SevenNet-0 (machine-learned potential) gives Lu2ZnTiO6 (R-3) a unit cell volume (hexagonal axes, Z = 3) of 359.6 Å³.
r2SCAN predicts that Ti4CrSe8 (C2/m, No. 12) has a unit cell volume (Z = 2) of 547.6 Å³.
mBEEF gives Na (Im-3m) a unit cell volume of 77.14 Å³ and a number of atoms in the cell of 2.
r2SCAN predicts that Mo4W2Nb3 (P-3m1, No. 164) has a unit cell volume of 147.2 Å³, a number of atoms in the cell of 9 and a volume per atom of 16.35 Å³.